First-principles data

crystal & functional & remark & computed band gap of the dielectric [eV] \\
\hline
a-Zr$_{0.7}$Al$_{0.3}$O$_{1.59}$N$_{0.18}$ deposited on GaN & dielectric-dependent PBE0 & a learned potential made the glass & 5.112 \\
a-ZrO$_{1.71}$N$_{0.19}$ deposited on SiGe$_3$ & dielectric-dependent PBE0 & a learned potential made the glass; this method failed its lab check & 4.738 \\
amorphous Al0.5Pr0.5O1.29N0.14 on 4H-SiC & dielectric-dependent PBE0 & a learned potential made the glass; 4f levels left out & 5.129 \\
a-Zr$_{0.7}$Nb$_{0.3}$O$_{2.15}$ deposited on SiGe$_3$ & dielectric-dependent PBE0 & a learned potential made the glass; this method failed its lab check & 5.054 \\